Crystal & Space group & expt. & Functional & Result \\
\hline
Sr2InAlS5 & Cmc21 & - & r2SCAN & spontaneous polarization 34.8 μC/cm²; upper-bound estimate of the polarization reversal barrier E$_b$ 158 meV per atom; polar well depth ΔE per atom (upper bound) 141 meV per atom; upper bound on the ideal switching field 79.5 MV/cm; E$_{nonpolar}$ − E$_{polar}$ 141 meV per atom \\
rhombohedral cesium trichlorogermanate & R3m & spontaneous polarisation = 15 μC/cm² (perovskite, 298 K, may be a minimum value from hysteresis loops) & r2SCAN+rVV10 & spontaneous polarization 22.5 μC/cm²; upper-bound estimate of the polarization reversal barrier E$_b$ 19.7 meV per atom; polar well depth ΔE per atom (upper bound) 19.7 meV per atom; upper bound on the ideal switching field 7.4 MV/cm; E$_{nonpolar}$ − E$_{polar}$ 19.7 meV per atom \\
BaCaZnAs$_2$ & Cmc2$_1$ & - & r2SCAN+rVV10 & spontaneous polarization 17.3 μC/cm²; upper-bound estimate of the polarization reversal barrier E$_b$ 34.8 meV per atom; polar well depth ΔE per atom (upper bound) 34.8 meV per atom; upper bound on the ideal switching field 18.6 MV/cm; E$_{nonpolar}$ − E$_{polar}$ 34.8 meV per atom \\
MgMn$_4$O$_4$F$_6$ & P1 & - & r2SCAN+U & spontaneous polarization 23.1 μC/cm² \\
Sr2Pb2CuFeO6 & Pnc2 & - & r2SCAN+U & spontaneous polarization 15.4 μC/cm²; upper-bound estimate of the polarization reversal barrier E$_b$ 2.2 meV per atom; polar well depth ΔE per atom (upper bound) 2.2 meV per atom; upper bound on the ideal switching field 2.3 MV/cm; E$_{nonpolar}$ − E$_{polar}$ 2.2 meV per atom \\